Simulation summary

rock-salt KF, at p = 5 GPa; DFT (PBEsol); theoretical bandgap energy 6.80 eV; vs measured: KF (Fm-3m) at ambient pressure: band gap = 10.8 eV
Cs2S3 (Cmc2_1, orthorhombic), (100) facet, 15.1 Å thick film; DFT (PBEsol); theoretical smallest direct gap 1.389 eV
TlFeS2 (I-4m2, tetragonal); hybrid DFT (HSE06); theoretical E_g (direct) 2.10 eV
Hg2O (C2/c); hybrid DFT (HSE06); theoretical E_g (direct) 1.77 eV
K2HfO3 (Cmcm); DFT (r2SCAN); ion-clamped dielectric constant 2.87; frequency of the lowest Γ-point optical mode -65 cm⁻¹; highest optical phonon frequency for q → 0 including the nonanalytic term 770 cm⁻¹
RbLaO2 (R-3m, rhombohedral); HSEsol; theoretical smallest direct gap 4.752 eV
PbSb2Te4, freestanding sheet; PET-MAD-S 1.6 (machine-learned potential); min. optical phonon freq. at Γ (imag. as negative) 29.56 cm⁻¹
β-Mg2Si, uniaxial [001] strain of +1.5%; hybrid DFT (HSE06); theoretical smallest direct gap 2.507 eV; vs measured: unstrained Mg2Si (fluorite, Fm-3m): smallest direct gap = 2.1 eV (Γ15 to Γ1 transition, from optical spectra)
marcasite FeTe2 (Pnnm, orthorhombic); DFT (PBE); largest Te–ligand distance in the first coordination shell 2.569 Å
BaCa7Br8F8 (Pmm2, orthorhombic); vdW-DF3-opt2; density ρ 4.11 g/cm3; signed distance to the hull of all other phases (positive above) 19 meV atom⁻¹
Eu2CoH6Cl (R-3m, rhombohedral); DFT (r2SCAN); volume 12.9 A^3/atom
Pt2CuAl (I-4m2, tetragonal); DFT (r2SCAN); near-Fermi-level density of states (DOS, window half-width ≈ 0.2 eV) 0.345 states/eV per atom; Voigt–Reuss–Hill shear modulus 41.93 GPa; VRH Young's modulus 117.9 GPa; C11 241.2 GPa; C12 204.5 GPa; C13 177.4 GPa